Simulation summary

SevenNet-l3i5 (machine-learned potential) gives Co1 Cu1 Zr2 in Pm a unit-cell volume (Z = 1) of 68.25 Å³ and a volume per atom of 17.06 Å³.

PBEsol gives Cr1 Fe3 Si4 in R3 a unit-cell volume (hexagonal axes) of 263.2 Å³ and a number of formula units Z of 3.

HSE06 predicts that Nb1 Sn2 in Fddd has a unit-cell volume of 1066 Å³ and a number of atoms in the cell of 48.

PBEsol gives Au1 Ga1 Te2 in I-42d a unit-cell volume (16 atoms) of 474.7 Å³.

rigid-ion Morse (force field) predicts that Ni1 O6 Zn5 in C2/m has a unit-cell volume of 217.8 Å³, a number of formula units Z of 2 and a volume per atom of 9.077 Å³.

r²SCAN+rVV10 gives indium monoselenide in Pnnm a unit-cell volume of 210.5 Å³ and a number of atoms in the cell of 8.

PBEsol predicts that barium gallate in Pnma has a unit-cell volume (28 atoms) of 343.1 Å³.

r2SCAN predicts that Co4 Pd5 in I4/mmm has a unit-cell volume (Z = 2) of 239.4 Å³.

GFN1-xTB (tight binding) gives Ge5Si2C in P3m1 a unit-cell volume of 167.3 Å³ and a number of formula units Z of 1.

PBE predicts that NiAs-type SnCu in P63/mmc has a unit-cell volume of 77.37 Å³, a number of formula units Z of 2 and a volume per atom of 19.34 Å³.

vdW-DF3-opt2 gives K1 O10 V4 in Cmcm a unit-cell volume of 786.0 Å³ and a number of atoms in the cell of 60.

PBE gives Na3WN3 in Cc a unit-cell volume of 880.6 Å³ and a number of atoms in the cell of 56.

MACE-MPA-0 (machine-learned potential) gives TiZr3N4 in I4/mmm a unit-cell volume (16 atoms) of 187.0 Å³.

r2SCAN gives Mn3C2 in R-3c a unit-cell volume (hexagonal axes) of 286.2 Å³, a number of atoms in the cell of 30 and a volume per atom of 9.540 Å³.

r2SCAN gives ordered Ba<sub>0.8</sub>Sr<sub>0.2</sub>Au in P4/mmm a unit-cell volume of 308.4 Å³ and a number of atoms in the cell of 10.

r²SCAN+rVV10 gives Ge1 H6 Li2 O6 in P-3 a unit-cell volume (15 atoms) of 106.8 Å³.

rev-vdW-DF2 gives Cd1 S2 Sn1 in P4mm a unit-cell volume of 97.47 Å³ and a number of atoms in the cell of 4.

PBEsol predicts that Bi4 Sb1 Sc5 in I4/m has a unit-cell volume of 517.1 Å³, a number of formula units Z of 2 and a volume per atom of 25.85 Å³.

PBEsol predicts that ordered BaSe<sub>0.5</sub>Te<sub>0.5</sub> in P4/mmm has a unit-cell volume (4 atoms) of 155.2 Å³ and a volume per atom of 38.81 Å³.

r²SCAN+rVV10 predicts that As2 Ba2 Si1 in P2<sub>1</sub>/c has a unit-cell volume (20 atoms) of 612.8 Å³.

PET-OMat-S (machine-learned potential) gives Cu1 Fe4 V5 in P4/mmm (remark: doubtful: it relaxed to a cell whose proportions differ from the given one's by over 8%) a unit-cell volume (10 atoms) of 121.4 Å³ and a volume per atom of 12.14 Å³.

r²SCAN+U+rVV10 gives Bi2 Mn2 Ni1 O8 in C2/m a unit-cell volume of 321.9 Å³ and a number of formula units Z of 2.

SevenNet-0+D3(BJ) (machine-learned potential) predicts that Li1 Se1 Te1 Y1 in R3m has a unit-cell volume (hexagonal axes) of 293.6 Å³, a number of atoms in the cell of 12 and a volume per atom of 24.46 Å³.

HSEsol gives Cd3 In1 Mg5 Se9 in P1 a unit-cell volume (Z = 2) of 972.4 Å³ and a volume per atom of 27.01 Å³.

r2SCAN gives Ag1 Au8 Ga6 in R-3 a unit-cell volume (hexagonal axes, Z = 3) of 842.9 Å³ and a volume per atom of 18.73 Å³.

r2SCAN gives Cu2Al2SeSTe2 in C2 a unit-cell volume of 376.1 Å³ and a number of atoms in the cell of 16.

r2SCAN gives Cu1 S4 V2 in Imm2 a unit-cell volume (14 atoms) of 254.5 Å³.

MACE-MPA-0 (machine-learned potential) gives WO3 in P-421m a unit-cell volume of 231.5 Å³ and a number of atoms in the cell of 16.

PET-OMat-S (machine-learned potential) gives CuFe7C2 in P4/mmm a unit-cell volume (Z = 1) of 106.9 Å³.

PBE gives alpha-KHF2 in I4/mcm a unit-cell volume (Z = 4) of 229.1 Å³.

PBE gives PdNi5 in P-6m2 a unit-cell volume of 70.94 Å³ and a number of formula units Z of 1.

HSE06 gives C40 molybdenum disilicide a unit-cell volume (Z = 3) of 118.5 Å³.